{"formula": "monoclinic Ba2Na2SeTe2", "sg": "C2/m", "xc": "HSE06 hybrid DFT", "conventional cell volume (14 atoms) [Å³]": 530.0}
{"formula": "tetragonal Fe2LaSi2", "sg": "I4/mmm", "xc": "DFT (PBE)", "unit cell volume [Å³]": 163.2, "number of formula units Z": 2}
{"formula": "cubic nickel monoxide", "sg": "Fm-3m", "xc": "PET-OMat-S (machine-learned potential)", "remark": "not the ground state", "unit-cell volume (8 atoms) [Å³]": 75.45}
{"formula": "MnRu2Sb", "sg": "Fm-3m", "xc": "SevenNet-l3i5 (machine-learned potential)", "unit cell volume (16 atoms) [Å³]": 243.3, "volume per atom [Å³]": 15.20}
{"formula": "BaSrCu3O5", "sg": "Amm2", "xc": "HISS+SOC", "unit cell volume [Å³]": 278.8, "number of formula units Z": 2}
{"formula": "CaLa2Rh4As3", "sg": "P-4m2", "xc": "r2SCAN meta-GGA", "volume of the conventional unit cell (10 atoms) [Å³]": 196.1}
{"formula": "quartz-type germanium oxide", "xc": "rSCAN", "unit cell volume (9 atoms) [Å³]": 121.4, "volume per atom [Å³]": 13.49}
{"formula": "tetragonal AlCe2O6Ru", "sg": "P4/mmm", "xc": "DFT (PBEsol)", "volume of the conventional unit cell (Z = 1) [Å³]": 111.2, "volume per atom [Å³]": 11.12}
{"formula": "stannite-type CuInS4Zn2", "xc": "r2SCAN meta-GGA", "conventional cell volume [Å³]": 325.9, "number of atoms in the cell": 16}
{"formula": "rhombohedral AlCdSSb", "sg": "R3m", "xc": "HSE06+D3", "cell volume (hexagonal axes, 12 atoms) [Å³]": 314.4, "volume per atom [Å³]": 26.20}
{"formula": "tetragonal Mg2PdZr", "sg": "P4/mmm", "xc": "DFT-LDA", "unit-cell volume (4 atoms) [Å³]": 71.56}
{"formula": "ZrVCo", "sg": "Amm2", "xc": "r2SCAN meta-GGA", "cell volume V (Z = 8) [Å³]": 363.1}
{"formula": "monoclinic NiPdSi2", "sg": "P2_1/m", "xc": "DFT (PBE)", "cell volume V (Z = 2) [Å³]": 109.5}
{"formula": "trigonal Al5As4InP2", "sg": "P3m1", "xc": "WC", "cell volume (12 atoms) [Å³]": 274.4, "volume per atom [Å³]": 22.87}
{"formula": "monoclinic Ge4SSeTe2", "sg": "Pm", "xc": "r2SCAN+rVV10", "conventional cell volume [Å³]": 203.3, "number of atoms in the cell": 8}
{"formula": "rhombohedral Cd5Se2Te3", "sg": "R3m", "xc": "r2SCAN meta-GGA", "unit cell volume (hexagonal axes) [Å³]": 978.0, "number of formula units Z": 3}